Calculated properties

Within r2SCAN, DyNaSe₂ in R-3m is found to have a unit cell volume (hexagonal axes) of 308.0 Å³ and a number of formula units Z of 3.